r2SCAN+rVV10 run on trigonal V2S5 [P-3m1] finished: bulk modulus = 30 GPa
r²SCAN run on hexagonal V4IrGaC2 [P-6m2] finished: bulk modulus = 237 GPa
PET-OMat-S (machine-learned potential) run on tetragonal Y2IrPdC [P4/mmm] finished: bulk modulus = 119 GPa
r²SCAN run on cubic Co8Zn3Ge5 [Pm-3m] finished: bulk modulus = 184 GPa
r²SCAN run on rhombohedral LaCo2Ru [R-3m] finished: bulk modulus = 108 GPa
optB88-vdW run on AlAs finished: bulk modulus = 68 GPa [measured: bulk modulus = 74 GPa (zincblende)]
r²SCAN run on rhombohedral Li2SrAl2Ge2 [R-3m] finished: bulk modulus = 53 GPa
r²SCAN run on tetragonal Zn3Be3Se4S2 [I-42d] finished: bulk modulus = 77 GPa
SevenNet-0 (machine-learned potential) run on Sr2IrCuO6 [I4/m] (remark: not the ground state; doubtful: it relaxed to a cell whose proportions differ from the given one's by over 8%) finished: bulk modulus = 103 GPa
r²SCAN run on cubic CsEuF3 [Pm-3m] finished: bulk modulus = 46 GPa
r²SCAN run on hexagonal ScMn6Ge6 [P6/mmm] finished: bulk modulus = 139 GPa
r²SCAN run on monoclinic Dy2UC3 [C2/m] finished: bulk modulus = 157 GPa
r²SCAN run on orthorhombic Sc2TiPt3 [Immm] finished: bulk modulus = 156 GPa
r²SCAN run on PdAg4Au4 [I4/mmm] finished: bulk modulus = 134 GPa
r²SCAN run on tetragonal Ca3La4 [I4/mmm] finished: bulk modulus = 20 GPa
r2SCAN+rVV10 run on tetragonal Sr10Bi4O3 [I4/mmm] finished: bulk modulus = 40 GPa